Calculated properties

formula  symmetry  method  ρ [g/cm³]  cohesive energy of the solid [eV atom⁻¹]  N(EF) [per eV per atom]
Zr3Rh5  Cmcm, orthorhombic  DFT (r2SCAN)  9.95  6.40  0.37